Computed values

We ran PET-OMAD-S (machine-learned potential) on Pd2GeSi (P21/m) and found that its cell volume V is 121.5 Å³, its number of atoms in the cell is 8 and its volume per atom is 15.18 Å³.